Mg2Hg2SSe3 (space group R3m) / DFT-PBEsol / volume of the conventional unit cell (hexagonal axes, 24 atoms) 638.5 Å³ / volume per atom 26.60 Å³
K3In2I5 (space group I4/mmm) / DFT-r2SCAN / cell volume V 874.5 Å³ / number of formula units Z 2
Zn5Hg2SeTe6 (space group Imm2) / PET-MAD-S 1.6+D3(BJ) (machine-learned potential) / conventional cell volume (28 atoms) 807.0 Å³
body-centered cubic Ag3PO4 / DFT-PBE / volume of the conventional unit cell 228.0 Å³ / number of atoms in the cell 16
CrSe2 (space group Fd-3m) / r2SCAN+rVV10 / unit cell volume 996.8 Å³ / number of atoms in the cell 48 / volume per atom 20.77 Å³
MgZn4O5 (space group P3m1) / DFT-r2SCAN / unit cell volume 236.2 Å³ / number of formula units Z 2
HfSi (space group F-43m) / DFT-HSE06 / cell volume V (8 atoms) 223.2 Å³
Ti5Ni4Pd2Al (space group Imm2) / DFT-r2SCAN / cell volume 332.6 Å³ / number of formula units Z 2
Nb2WRh3Al6 (space group Cmmm) / DFT-r2SCAN / unit cell volume (Z = 2) 352.0 Å³
ScRhCuZn (space group F-43m) / LAK / unit-cell volume 248.6 Å³ / number of formula units Z 4
NbRuAs (space group Pnma) / DFT-PBEsol / unit-cell volume (Z = 4) 180.6 Å³ / volume per atom 15.05 Å³
SrNiCl6 (space group R-3m) / DFT-PBEsol / volume of the unit cell (hexagonal axes) 556.4 Å³ / number of formula units Z 3